Simulation summary

## monoclinic GdLiMgN2 [P2/m]
r2SCAN meta-GGA results
unit cell volume (Z = 2): 124.4 Å³

## simple cubic Si
DFT (PBEsol) results
unit cell volume (1 atom): 15.90 Å³

## trigonal AlCCrTi [P3m1]
SevenNet-0 (machine-learned potential) results
unit cell volume: 199.4 Å³
number of formula units Z: 4
volume per atom: 12.46 Å³

## orthorhombic MgTe2Zn [Pmc2_1]
r2SCAN meta-GGA results
unit cell volume: 249.5 Å³
number of atoms in the cell: 8

## orthorhombic AsInTeZn [Pmn2_1]
HSE06 hybrid DFT results
unit cell volume (8 atoms): 230.0 Å³
volume per atom: 28.75 Å³

## ZrHg3 [Pm-3m]
WC results
unit cell volume: 84.05 Å³
number of formula units Z: 1
volume per atom: 21.01 Å³

## Pb4SnSeTe4 [I4mm]
HSE06 hybrid DFT results
unit cell volume (20 atoms): 667.7 Å³
volume per atom: 33.39 Å³

## rhombohedral Pb4Se3SnTe2 [R3m]
DFT (PBEsol) results
unit cell volume (hexagonal axes, 30 atoms): 896.6 Å³

## Sc3Pt2In [P4/mmm]
r2SCAN meta-GGA results
unit cell volume: 116.7 Å³
number of atoms in the cell: 6

## cubic CaLiSnTl [F-43m]
PET-MAD-S 1.6 (machine-learned potential) results
unit cell volume: 402.4 Å³
number of formula units Z: 4

## rhombohedral Br7KPt3 [R3]
r2SCAN+rVV10 results
unit cell volume (hexagonal axes): 898.9 Å³
number of atoms in the cell: 33

## orthorhombic Cu3Ge5Sr2 [Ibam]
r2SCAN meta-GGA results
unit cell volume: 761.6 Å³
number of atoms in the cell: 40

## KScHf2O6 [Amm2]
SevenNet-0 (machine-learned potential) results
unit cell volume: 280.3 Å³
number of formula units Z: 2
volume per atom: 14.01 Å³

## orthorhombic AlAu2Pd3 [Cmmm]
DFT (PBEsol) results
unit cell volume (24 atoms): 364.0 Å³

## β-O2Pt [Pnnm]
SG4 results
unit cell volume: 63.88 Å³
number of formula units Z: 2
volume per atom: 10.65 Å³

## tetragonal Na2Rb2STe [P4mm]
DFT (PBEsol) results
unit cell volume: 190.7 Å³
number of formula units Z: 1